According to r2SCAN, a dilute Cu solute in HfCrP (Pnma) (remark: it replaces P) has a ΔH_sol at saturation of 0.64 eV and a solute relaxation volume of 4.3 Å³ per solute atom. According to r2SCAN, a dilute Cu dopant in anti-rutile Ti2N (remark: it replaces N) has a ΔH_sol at saturation of 2.93 eV and a solute relaxation volume of 16.2 Å³ per solute atom.